{"formula": "orthorhombic Si₂N₂O(110)/tetragonal Ca₂ZnN₂(001)", "xc": "r2SCAN+rVV10", "work of separation per unit area [J m⁻²]": 2.84, "closest atomic contact across the interface [Å]": 1.76, "interface dipole potential [eV]": 3.73}
{"formula": "KCo₂O₄", "sg": "Pmmn, #59", "xc": "r2SCAN+U", "energy above the convex hull [meV atom⁻¹]": 0.0, "crystal density [g/cc]": 4.27}
{"formula": "Lu₂Co₂O₃Se₂", "sg": "I4/mmm, #139", "xc": "PET-OMat-S (machine-learned potential)", "remark": "not the ground state", "mean atomic volume [A^3/atom]": 15.7}
{"formula": "La3NiSn2", "sg": "Pnma", "xc": "r²SCAN", "mean atomic volume [A^3/atom]": 29.9}
{"formula": "Co₂PtPdSi₂", "sg": "P-4m2, #115", "xc": "PET-OMat-S (machine-learned potential)", "mean atomic volume [A^3/atom]": 13.9}
{"formula": "CeEuAgSi₃", "sg": "Fmmm, #69", "case": "Mössbauer signal from 151Eu nuclei", "xc": "r²SCAN", "Eu Mössbauer isomer shift with respect to EuF₃ [mm/s]": -9.3}
{"formula": "Dy6Co2Al", "sg": "Immm", "xc": "r²SCAN", "shear modulus [GPa]": 30.0, "Young's modulus [GPa]": 76.2, "lateral contraction ratio ν": 0.27, "crystal density [g/cc]": 8.55, "bulk modulus under hydrostatic loading [GPa]": 54.6, "A_U": 0.05}
{"formula": "MgCdSe₂", "sg": "R3m, #160", "xc": "PBEsol on HSE06 bands+SOC", "electron mobility (directional average, 300 K) [cm2/V·s]": 416.7, "electron mobility perpendicular to the c axis at room temperature [cm2/V·s]": 422.1, "electron mobility along the c axis at room temperature [cm2/V·s]": 405.9, "directionally averaged hole mobility at room temperature [cm2/V·s]": 36.62, "basal-plane hole mobility at room temperature [cm2/V·s]": 49.65, "hole mobility μ_h along [001] at room temperature [cm2/V·s]": 10.58}
{"formula": "Sc₄PtCu₂Ga", "sg": "R-3m, #166", "xc": "GGA-PBEsol", "B_0 [GPa]": 107}
{"formula": "CuGaOS", "sg": "P2₁/c, #14", "case": "F substituting for O", "xc": "r2SCAN with HSE06 band edges", "(+/-) transition level above the valence band [eV]": 0.76, "(+/-) transition level below the conduction band [eV]": 0.57}
{"formula": "LaCuF6", "sg": "R-3", "xc": "r²SCAN", "remark": "without LO-TO splitting", "highest phonon wavenumber at q = 0 (without LO–TO splitting) [1/cm]": 545}
{"formula": "AgAu3Ge", "sg": "C2/c", "xc": "GGA-PBEsol", "density of states within about 0.2 eV of the Fermi energy [states/eV per atom]": 0.297}
{"formula": "BaLa3", "sg": "P4/mmm", "xc": "r²SCAN", "DOS(E_F) [per eV per atom]": 1.03}
{"formula": "YBiHf₂O₇", "sg": "Cc, #9", "xc": "r²SCAN", "B_0 [GPa]": 90}
{"formula": "Mo₂MnB₂", "sg": "Immm, #71", "xc": "r²SCAN", "R at λ = 450 nm [%]": 52, "R at λ = 550 nm [%]": 54, "R at λ = 633 nm [%]": 58, "R at λ = 650 nm [%]": 58}
{"formula": "melt-quenched amorphous Mg₂₂.₂Si₂₂.₂O₃₃.₃N₂₂.₂", "xc": "r2SCAN+rVV10", "remark": "a learned potential made the glass", "volumetric mass density [g/cc]": 2.89}